Calculations on Sn4Ti6Y (R-3m) with r²SCAN yield a mean Bader charge on yttrium atoms of 1.57 e, a mean Bader charge on titanium atoms of 0.83 e and a mean Bader charge on tin atoms of -1.64 e. With r²SCAN, we obtain for Sn8RuLa4 (Pmm2) a mean Bader charge on lanthanum atoms of 1.41 e, a mean Bader charge on ruthenium atoms of -1.02 e and a mean Bader charge on tin atoms of -0.58 e. Calculations on AlMg14Y (Amm2) with r²SCAN yield a mean Bader charge on aluminum atoms of -3.14 e. Calculations on Al2HgGeI8 (C2/m) with r2SCAN+rVV10 yield a mean Bader charge on mercury atoms of -0.03 e, a mean Bader charge on aluminum atoms of 2.17 e, a mean Bader charge on germanium atoms of 0.78 e and a mean Bader charge on iodine atoms of -0.64 e. With r²SCAN, we obtain for W2Ba3O9 (R-3c) a mean Bader charge on barium atoms of 1.65 e, a mean Bader charge on tungsten atoms of 3.02 e and a mean Bader charge on oxygen atoms of -1.22 e. With r²SCAN, we obtain for Pd4Ca3Sr2 (P21/c) a mean Bader charge on strontium atoms of 1.30 e, a mean Bader charge on calcium atoms of 1.31 e and a mean Bader charge on palladium atoms of -1.63 e. Calculations on BiGa2Sc5 (I4/mcm) with r²SCAN yield a mean Bader charge on scandium atoms of 1.30 e, a mean Bader charge on gallium atoms of -2.07 e and a mean Bader charge on bismuth atoms of -2.13 e.